Calculations on Sr2GaSbSe5 (space group Cmc21) (at 600 K) with r2SCAN+rVV10 yield a cutoff frequency for 50% of the phonon heat transport in 100 nm grains of 39 1/cm and a cutoff frequency for 90% of the phonon heat transport in 100 nm grains of 121 1/cm.
Calculations on cubic tin dioxide (space group Pa-3) (for T = 300 K) with r²SCAN yield a cutoff frequency for 50% of the phonon heat transport in 100 nm grains of 135 1/cm and a cutoff frequency for 90% of the phonon heat transport in 100 nm grains of 259 1/cm.